Computed values

[r2SCAN+SOC] KNa2LiBr4 [Cmcm]: valence spin splitting = 0.00 meV, valence spin splitting coefficient α = 0.00 eV Å, conduction spin splitting = 0.00 meV, conduction spin splitting coefficient α = 0.00 eV Å
[DFT-r2SCAN] V4WRh [C2/m]: wavelength (dip in reflectance) = 440 nm, reflectance (dip in reflectance) = 57 %
[r2SCAN+SOC] NaAu(IO3)4 [P1], n-type carriers: Seebeck coefficient at 600 K (doping 1e+18 per cm³) = -757 μV/K, Seebeck coefficient at 600 K (doping 1e+19 per cm³) = -558 μV/K, Seebeck coefficient at 600 K (doping 1e+20 per cm³) = -359 μV/K, Seebeck coefficient at 600 K (doping 1e+21 per cm³) = -153 μV/K
[DFT (LDA)] Mn2C [Pnnm], spins up-up-down-down: density of states within about 0.4 eV of the Fermi level = 1.279 states/eV per atom, largest spin moment on one atom = 0.000 μB
[DFT-HSE06] Cu2ZnSnS4 (CZTS) [I-42m], (001) face, outermost layer half a plane of Cu, subsurface 2 S, from the bulk band edges: surface electron affinity = 4.2 eV
[r2SCAN+rVV10 shifted to the HSE06 gap] TlBiS2 (thallium bismuth sulfide) [R-3m]: refractive index at long wavelengths = 3.60, electronic permittivity = 13.0, refractive index at 589 nm = 4.39, birefringence at long wavelengths = 0.062, birefringence at 589 nm = 0.249, onset of direct absorption at 1 per μm = 1.17 eV
[DFT-r2SCAN] HfTa2Co9 [R-3m]: plasma frequency = 2.73 eV, rms Fermi velocity = 1.82 ×10⁵ m/s, resistivity times mean free path = 14.0 ×10⁻¹⁶ Ω m², lowest plasma frequency = 2.54 eV, highest plasma frequency = 2.83 eV, resistivity times mean free path along best axis = 13.1 ×10⁻¹⁶ Ω m²
[DFT-r2SCAN] NaSnIrH6 [P3m1], on the lattice of NaPbIrH6: lowest optical phonon at the zone centre (negative if imaginary) = -25.49 cm⁻¹, mean electronic relative permittivity = 5.791, long-wavelength refractive index (mean over directions) = 2.406, birefringence (extraordinary less ordinary index) = -0.440
[r2SCAN+rVV10] YBiCo2Se5 [P21/m]: density = 5.99 g/cm³, energy above competing phases = 74 meV/atom, cohesive energy = 4.17 eV/atom, states at Fermi level = 0.15 per eV per atom
[mBEEF] ZnTa2N4 [Fd-3m]: volume = 12 Å³ per atom
[DFT-r2SCAN] ZnIn3 [R-3m]: wavelength (dip in reflectance) = 690 nm, reflectance (dip in reflectance) = 77 %
[DFT-r2SCAN] ZnGaAl2 [P4/mmm]: quadrupole coupling size (Ga) = 8.13 MHz, highest NQR line (Ga) = 4.07 MHz, field gradient Vzz (Al) = 0.41 ×10²¹ V/m², field gradient's asymmetry (Al) = 0.00, quadrupole coupling size (Al) = 1.45 MHz, highest NQR line (Al) = 0.436 MHz
[DFT-r2SCAN] SnGe7 [P-43m]: volume = 24 Å³ per atom
[DFT-PBEsol] TiNH [F-43m]: calculated smallest direct gap = 0.427 eV
[derived from HSE06, and from the study of self-trapping (r2SCAN, with the carrier's self-interaction removed), with any spin-orbit correction] YBiSc2(BO3)4 [P-1]: calculated band gap, with any spin-orbit shift, less the depth of the self-trapped electron's level = 1.94 eV
[r2SCAN with HSE06 band edges] orthorhombic-I zirconia [Pbca], N atom occupying an O lattice site, site 8c at 0.0 0.02 0.74 (remark: further charges may be stable): transition level above valence band (+3/+2) = 1.54 eV, transition level below conduction band (+3/+2) = 3.83 eV
[DFT-r2SCAN] NdRu2Ge2(001) surface [I4/mmm], outermost layer half a plane of Nd, subsurface Ge: work function = 2.4 eV
[DFT-PBEsol] Pt2Al3 [P-3m1], Li atom occupying a Pt lattice site, 1 in 12: substitution energy = 2.3 eV
[DFT-HSE06] Mg5Se4Te [I4/mmm]: calculated smallest direct gap = 2.343 eV, median energy of the optical transitions = 6.150 eV
[PET-OMat-S (machine-learned potential)] Y2Ni2Si [Immm]: volume = 18 Å³ per atom
[DFT-r2SCAN] YAs/Ge(100) stack: interface energy = 0.65 J/m²
[r2SCAN+U] CuCoP2O7 [P1]: calculated band gap = 1.3 eV
[MACE-MPA-0+D3(BJ) (machine-learned potential)] AgBiOSe [P4/nmm]: lowest optical phonon at the zone centre (negative if imaginary) = 40.63 cm⁻¹
[r2SCAN+rVV10] La2Y3ScTe6 [C2/m] (remark: metallic, and in good metals electrons carry most of the heat): bulk over shear modulus = 2.59, longitudinal sound speed = 3.97 km/s, transverse sound speed = 2.00 km/s, mean sound speed = 2.25 km/s, Debye temperature = 216 K, minimum lattice thermal conductivity = 0.46 W/(m K)
[DFT-r2SCAN] La2MgCo5B2 [P4/mbm]: states at the Fermi level = 0.29 per eV per atom
[PET-OMAD-S (machine-learned potential)] NbVRuC [P-6m2]: lowest optical phonon at the zone centre (negative if imaginary) = 47.64 cm⁻¹
[DFT-r2SCAN] Pt2AuSn4, (0001) surface slab, about 9 Å thick (on the ordered crystal's own axes), with Si for the outermost Sn: work function = 4.8 eV
[r2SCAN+rVV10] Na2SnGeP2 [P3m1]: mean Bader charge (Na) = 0.83 e, mean Bader charge (Sn) = 0.34 e, mean Bader charge (Ge) = 0.16 e, mean Bader charge (P) = -1.08 e
[r2SCAN+rVV10] amorphous hafnium titanium lanthanum oxide (Hf0.57Ti0.23La0.2O1.9) (remark: a learned potential made the glass; this method failed its lab check; its conductivities tend to be low): Allen-Feldman thermal conductivity (100 K) = 0.393 W/(m K), Allen-Feldman thermal conductivity (150 K) = 0.547 W/(m K), Allen-Feldman thermal conductivity (200 K) = 0.662 W/(m K), Allen-Feldman thermal conductivity (250 K) = 0.746 W/(m K), Allen-Feldman thermal conductivity (400 K) = 0.881 W/(m K), Allen-Feldman thermal conductivity (500 K) = 0.922 W/(m K)
[DFT-r2SCAN] NiRu3Sb8 [P2/m]: nearest neighbours (Ni–Sb) = 2.59 Å, nearest neighbours (Ru–Sb) = 2.62 Å
[r2SCAN+rVV10] RbMgScS3 [Cmcm]: energy of formation = -1.9 eV per atom
[DFT-r2SCAN] Cs3PO4 (cesium phosphate) [Pnma]: net moment = 0.0 μB per atom